With DFT-PBEsol, we obtain for LaScAl2O6 (P21/c) a unit cell volume of 244.6 Å³, a number of atoms in the cell of 20 and a volume per atom of 12.23 Å³.
With DFT-r2SCAN, we obtain for Cd3MnS4 (P3m1) a conventional cell volume of 195.5 Å³ and a number of atoms in the cell of 8.
With DFT-PBEsol, we obtain for CoNiSi2 (P21) a unit cell volume of 86.29 Å³ and a number of atoms in the cell of 8.
With DFT-HSE06, we obtain for NaGeO6I (P312) a volume of the unit cell of 113.7 Å³, a number of formula units Z of 1 and a volume per atom of 12.64 Å³.
With DFT-r2SCAN, we obtain for TaMnRu6 (P4/mmm) (remark: doubtful) a unit-cell volume (8 atoms) of 113.0 Å³.
Calculations on Li2SnSiS4 (I-42m) with r²SCAN+rVV10 yield a unit cell volume of 313.9 Å³, a number of formula units Z of 2 and a volume per atom of 19.62 Å³.
With DFT-r2SCAN, we obtain for Cs2MgGe4 (Pccn) a unit cell volume (28 atoms) of 1100 Å³ and a volume per atom of 39.30 Å³.
With DFT-r2SCAN, we obtain for Mg2PI (R-3m) a unit cell volume (hexagonal axes) of 285.2 Å³, a number of atoms in the cell of 12 and a volume per atom of 23.77 Å³.
With DFT (LDA), we obtain for In3SbS3 (Cm) a cell volume V of 399.0 Å³ and a number of formula units Z of 2.
With r²SCAN+rVV10, we obtain for GaBNAs (P-6m2) a unit cell volume of 64.13 Å³ and a number of atoms in the cell of 4.
Calculations on CuAgCd4Ga2Se8 (Pm) with DFT-r2SCAN yield a conventional cell volume of 417.1 Å³ and a number of atoms in the cell of 16.
With DFT (LDA), we obtain for ordered SnSe0.5S1.5 (R-3m) a volume of the unit cell (hexagonal axes) of 823.7 Å³ and a number of atoms in the cell of 36.
With r²SCAN+D4, we obtain for L21 Cu2MnIn a conventional cell volume of 232.0 Å³ and a number of formula units Z of 4.
Calculations on YRhGe2 (Immm) with DFT-r2SCAN yield a conventional cell volume (Z = 8) of 601.9 Å³.
With DFT-PBEsol, we obtain for HgZnSSe (P4/mmm) a volume of the unit cell of 78.30 Å³ and a number of formula units Z of 1.
Calculations on Hf2PtSe4Te2 (P3m1) with r²SCAN+rVV10 yield a unit cell volume (9 atoms) of 233.8 Å³.
With r²SCAN+D3(BJ), we obtain for orthorhombic SiSe2 (Ibam) a cell volume V (Z = 4) of 335.6 Å³.
With r²SCAN+D3(BJ)-ATM, we obtain for Au2CuSn (R3m) a volume of the conventional unit cell (hexagonal axes) of 224.6 Å³ and a number of formula units Z of 3.
With DFT-r2SCAN, we obtain for MgScVS4 (Imma) a cell volume (Z = 4) of 572.3 Å³.
Calculations on V3S4Se2 (P-3m1) with PBE+D3(BJ) yield a cell volume of 152.6 Å³, a number of atoms in the cell of 9 and a volume per atom of 16.96 Å³.
Calculations on Cs5GdS4 (I222) with DFT-PBE yield a volume of the unit cell of 918.4 Å³, a number of formula units Z of 2 and a volume per atom of 45.92 Å³.
With MACE-MPA-0+D3(BJ) (machine-learned potential), we obtain for Cs2HfSe3 (Cmcm) a conventional cell volume (24 atoms) of 882.2 Å³.
With DFT-r2SCAN, we obtain for ordered La7In0.5Al0.5 (P4/mmm) a unit cell volume (16 atoms) of 555.4 Å³.
Calculations on InGa5As6 (Cm) with DFT-PBEsol yield a cell volume V of 565.8 Å³ and a number of formula units Z of 2.